Simulation summary

r2SCAN meta-GGA run on ordered Ta7W0.5Mo0.5 in P4/mmm, #123 finished: plasma energy = 7.59 eV, RMS Fermi velocity = 5.94 ×10⁵ m/s, resistivity–mean free path product (ρλ) = 5.30 ×10⁻¹⁶ Ω m², smallest principal plasma frequency = 7.55 eV, largest intraband plasma frequency = 7.61 eV, ρλ product along the best axis = 5.27 ×10⁻¹⁶ Ω m²